Simulation summary

When tetragonal YLaO2Te (I4mm, No. 107) is calculated with r2SCAN, the isochoric molar heat capacity at 50 K is 34.0 J/(mol K), the isochoric molar heat capacity at 100 K is 63.5 J/(mol K), the isochoric molar heat capacity at 200 K is 95.5 J/(mol K), the isochoric molar heat capacity at 298 K is 109.0 J/(mol K), the isochoric molar heat capacity at 600 K is 120.0 J/(mol K) and the isochoric molar heat capacity at 1000 K is 123.0 J/(mol K).
We ran r2SCAN on HoScO3 (Pnma) and found that its isochoric molar heat capacity at 50 K is 16.0 J/(mol K), its isochoric molar heat capacity at 100 K is 39.5 J/(mol K), its isochoric molar heat capacity at 200 K is 78.0 J/(mol K), its isochoric molar heat capacity at 298 K is 98.0 J/(mol K), its isochoric molar heat capacity at 600 K is 117.0 J/(mol K) and its isochoric molar heat capacity at 1000 K is 121.5 J/(mol K).
When rhombohedral CeCrB2O6 (R-3, No. 148) is calculated with r²SCAN+U, the isochoric molar heat capacity at 50 K is 23 J/(mol K), the isochoric molar heat capacity at 100 K is 62 J/(mol K), the isochoric molar heat capacity at 200 K is 121 J/(mol K), the isochoric molar heat capacity at 298 K is 158 J/(mol K), the isochoric molar heat capacity at 600 K is 211 J/(mol K) and the isochoric molar heat capacity at 1000 K is 233 J/(mol K).
When monoclinic V2CrCsO7 (P2/c, No. 13) is calculated with r²SCAN+U, the isochoric molar heat capacity at 50 K is 34 J/(mol K), the isochoric molar heat capacity at 100 K is 84 J/(mol K), the isochoric molar heat capacity at 200 K is 158 J/(mol K), the isochoric molar heat capacity at 298 K is 201 J/(mol K), the isochoric molar heat capacity at 600 K is 250 J/(mol K) and the isochoric molar heat capacity at 1000 K is 265 J/(mol K).
When monoclinic Ga2TeSe2 (Cc, No. 9) is calculated with r²SCAN+rVV10, the isochoric molar heat capacity at 50 K is 48.0 J/(mol K), the isochoric molar heat capacity at 100 K is 85.5 J/(mol K), the isochoric molar heat capacity at 200 K is 111.5 J/(mol K), the isochoric molar heat capacity at 298 K is 118.5 J/(mol K), the isochoric molar heat capacity at 600 K is 123.0 J/(mol K) and the isochoric molar heat capacity at 1000 K is 124.0 J/(mol K).
We ran r²SCAN+rVV10 on ZnC2O4·2H2O (C2/c) and found that its isochoric molar heat capacity at 50 K is 27 J/(mol K), its isochoric molar heat capacity at 100 K is 74 J/(mol K), its isochoric molar heat capacity at 200 K is 133 J/(mol K), its isochoric molar heat capacity at 298 K is 170 J/(mol K), its isochoric molar heat capacity at 600 K is 234 J/(mol K) and its isochoric molar heat capacity at 1000 K is 270 J/(mol K).
We ran r²SCAN+rVV10 on triclinic Sb2S3 (P-1, No. 2) and found that its isochoric molar heat capacity at 50 K is 45.0 J/(mol K), its isochoric molar heat capacity at 100 K is 76.0 J/(mol K), its isochoric molar heat capacity at 200 K is 105.0 J/(mol K), its isochoric molar heat capacity at 298 K is 115.0 J/(mol K), its isochoric molar heat capacity at 600 K is 122.0 J/(mol K) and its isochoric molar heat capacity at 1000 K is 124.0 J/(mol K). Measurements on Sb2S3 (D5_8 type, Pnma) find a heat capacity of 119.8 J/(mol K) (298 K).
We ran r²SCAN+rVV10 on plumboselite (Pb3O5Se) and found that its isochoric molar heat capacity at 50 K is 68.4 J/(mol K), its isochoric molar heat capacity at 100 K is 113.4 J/(mol K), its isochoric molar heat capacity at 200 K is 162.9 J/(mol K), its isochoric molar heat capacity at 298 K is 187.2 J/(mol K), its isochoric molar heat capacity at 600 K is 212.4 J/(mol K) and its isochoric molar heat capacity at 1000 K is 219.6 J/(mol K).